Calculations on ZrNiCuAl (F-43m) with mBEEF yield a unit-cell volume of 229.2 Å³ and a number of atoms in the cell of 16.
Calculations on ScNbFeAl3 (P-3m1) with DFT (r2SCAN) yield a unit cell volume of 192.2 Å³, a number of atoms in the cell of 12 and a volume per atom of 16.02 Å³.
Calculations on AgBC4N4 (P-43m) with PET-OMAD-S (machine-learned potential) yield a cell volume V (10 atoms) of 184.3 Å³.
Calculations on TiO (P63/mmc) with DFT (LDA) yield a unit cell volume (4 atoms) of 36.61 Å³.
With PET-OMat-S (machine-learned potential), we obtain for Cd3Se2Te (P-3m1) a unit cell volume (Z = 1) of 152.3 Å³ and a volume per atom of 25.38 Å³.
Calculations on 10H-ZnS (P63mc) with DFT (r2SCAN) yield a unit cell volume of 391.4 Å³ and a number of formula units Z of 10.
With PET-OMAD-S (machine-learned potential), we obtain for LaAg (Pm-3m) a volume of the conventional unit cell (Z = 1) of 53.40 Å³.
Calculations on WZrS2Se2 (P3m1) with rev-vdW-DF2 yield a unit cell volume (6 atoms) of 128.5 Å³.
With DFT (r2SCAN), we obtain for YCdAl (P63/mmc) a unit cell volume (6 atoms) of 137.1 Å³.
With PET-OMat-S (machine-learned potential), we obtain for Tb2Mn3CoSi4 (C222) a unit cell volume of 310.0 Å³ and a number of atoms in the cell of 20.
Calculations on Rb4Pa3USe8 (R-3m) with r²SCAN+rVV10 yield a unit-cell volume (hexagonal axes, Z = 3) of 1476 Å³.
With r²SCAN+U, we obtain for Mg2MnO3 (I4/mmm) a unit cell volume (12 atoms) of 119.2 Å³.
With DFT (LDA), we obtain for NbWCN (Pmm2) a volume of the unit cell (8 atoms) of 82.62 Å³ and a volume per atom of 10.33 Å³.
Calculations on CuInPCl (I212121) with DFT-PBEsol yield a cell volume V of 362.3 Å³ and a number of formula units Z of 4.
Calculations on YScB2S6 (R-3) with revTPSS yield a volume of the conventional unit cell (hexagonal axes, Z = 3) of 619.1 Å³.
Calculations on Mg2ScHf3N6 (C2/m) with DFT (r2SCAN) yield a conventional cell volume (24 atoms) of 270.5 Å³.
With r²SCAN+rVV10, we obtain for RhTe2 (Pnnm) a cell volume V of 142.9 Å³ and a number of atoms in the cell of 6.
Calculations on rock-salt LaN with DFT-PBE yield a unit cell volume of 149.5 Å³ and a number of atoms in the cell of 8.
Calculations on AcN (Fm-3m) with hybrid DFT (HSE06) yield a volume of the conventional unit cell (Z = 4) of 167.5 Å³.
Calculations on ordered NbAs0.5P0.5 (Imm2) with DFT-PBE yield a unit-cell volume of 134.6 Å³ and a number of atoms in the cell of 8.
Calculations on GaBAsSb (Pmm2) with DFT (r2SCAN) yield a unit cell volume of 82.05 Å³ and a number of atoms in the cell of 4.
Calculations on Tl4SiGe3P4 (Cm) with rMS-RPBEl yield a unit cell volume of 627.2 Å³ and a number of formula units Z of 2.
With DFT-PBEsol, we obtain for GdAgSSe (I41md) a volume of the conventional unit cell of 363.4 Å³ and a number of formula units Z of 4.
Calculations on KTcF6 (Fm-3m) with DFT (r2SCAN) yield a volume of the conventional unit cell (32 atoms) of 736.0 Å³.